Simulation summary

| crystal | space group | functional | result |
|---|---|---|---|
| SrAuCuGe2 | I-4m2, No. 119 | hybrid DFT (HSE06) | unit cell volume 201.3 Å³; number of formula units Z 2 |
| CsKSe | R-3m | DFT-LDA | conventional cell volume (hexagonal axes, Z = 6) 721.6 Å³ |
| PbCmV2O8 | I-4m2 | DFT (r2SCAN) | unit-cell volume 341.3 Å³; number of atoms in the cell 24; volume per atom 14.22 Å³ |
| LiZrNbAu | Pmm2, No. 25 | DFT (r2SCAN) | unit cell volume 142.2 Å³; number of atoms in the cell 8 |